Computed values

Crystal & Symmetry & Case & Method & Result \\
\hline
VMnAs & P4/nmm & Mn 2p core level, reference: ferromagnetic MnP, in space group 62 & r²SCAN & binding energy from the Fermi level 638.89 eV; binding energy shift 0.19 eV; initial state part of the shift -0.09 eV; screening part of the shift 0.28 eV \\
Cu3Si & I4/mmm & Si 2p core level, reference: silicon, in space group 227 & r²SCAN & binding energy from the Fermi level 99.64 eV; binding energy shift 0.85 eV; initial state part of the shift 1.37 eV; screening part of the shift -0.53 eV \\
AuCrTe$_{4}$ & P2/m & Cr 2p core level, reference: chromium, in space group 229 & r²SCAN & binding energy from the Fermi level 573.82 eV; binding energy shift -0.44 eV; initial state part of the shift -0.68 eV; screening part of the shift 0.24 eV \\
Mg2Au & Pnma & Au 4f core level, reference: gold, in space group 225 & r²SCAN & binding energy from the Fermi level 84.92 eV; binding energy shift 0.92 eV; initial state part of the shift 0.85 eV; screening part of the shift 0.07 eV \\
Ir$_{4}$Si$_{5}$ & P2$_{1}$/m & Si 2p core level, reference: silicon, in space group 227 & r²SCAN & binding energy from the Fermi level 99.74 eV; binding energy shift 0.95 eV; initial state part of the shift 1.03 eV; screening part of the shift -0.08 eV \\
Mg$_{2}$Rh$_{5}$GaB$_{2}$ & P4/mbm & Mg 2p core level, reference: magnesium, in space group 194 & r²SCAN & binding energy from the Fermi level 49.07 eV; binding energy shift -0.43 eV; initial state part of the shift -1.00 eV; screening part of the shift 0.57 eV \\
Mn5Si3-type Zr$_{5}$Si$_{3}$ & P6$_{3}$/mcm & Zr 3d5/2 core level & HSE & binding energy from the Fermi level 177.88 eV \\
Ti$_{4}$GeSi$_{7}$ & I2$_{1}$2$_{1}$2$_{1}$ & Ti 2p core level, reference: titanium, in space group 194 & r²SCAN & binding energy from the Fermi level 453.48 eV; binding energy shift -0.32 eV; initial state part of the shift -0.52 eV; screening part of the shift 0.20 eV \\
YCrB4 & Pbam & B 1s core level, reference: ZrB2, in space group 191 & r²SCAN & binding energy from the Fermi level 187.24 eV; binding energy shift -0.66 eV; initial state part of the shift -0.70 eV; screening part of the shift 0.04 eV \\
L12 FeNi$_{3}$ & - & Fe 2p core level, reference: LaFePO, in space group 129 & r²SCAN & binding energy from the Fermi level 708.15 eV; binding energy shift 1.35 eV; initial state part of the shift 1.24 eV; screening part of the shift 0.11 eV \\
Ag$_{6}$Au$_{12}$Sb & R$\bar{3}$ & Au 4f core level, reference: gold, in space group 225 & r²SCAN & binding energy from the Fermi level 83.78 eV; binding energy shift -0.22 eV; initial state part of the shift -0.36 eV; screening part of the shift 0.14 eV \\
Ca$_{4}$Ir$_{6}$O$_{19}$ & I23 & O 1s core level, reference: IrO2, in space group 136 & r²SCAN & binding energy from the Fermi level 528.74 eV; binding energy shift -1.26 eV; initial state part of the shift -1.34 eV; screening part of the shift 0.07 eV \\
Mn2CoAl & F-43m & Co 2p core level, reference: CoTe2, in space group 164 & r²SCAN & binding energy from the Fermi level 778.47 eV; binding energy shift 0.41 eV; initial state part of the shift 0.57 eV; screening part of the shift -0.16 eV \\
Ti$_{2}$Sn & P6$_{3}$/mmc & Ti 2p core level, reference: titanium, in space group 194 & r²SCAN & binding energy from the Fermi level 453.85 eV; binding energy shift 0.05 eV; initial state part of the shift 0.07 eV; screening part of the shift -0.01 eV \\
BiIn2S4 & Imma & Bi 4f core level, reference: bismuth, in space group 166 & r²SCAN & binding energy from the Fermi level 158.79 eV; binding energy shift 1.79 eV; initial state part of the shift 1.62 eV; screening part of the shift 0.18 eV \\
beta-Ti3Au & Pm-3n & Ti 2p core level, reference: titanium, in space group 194 & r²SCAN & binding energy from the Fermi level 453.50 eV; binding energy shift -0.30 eV; initial state part of the shift -0.29 eV; screening part of the shift -0.01 eV \\
LaMn$_{2}$GeP & I4mm & Ge 3d core level, reference: germanium, in space group 227 & r²SCAN & binding energy from the Fermi level 28.35 eV; binding energy shift -1.01 eV; initial state part of the shift -0.71 eV; screening part of the shift -0.30 eV \\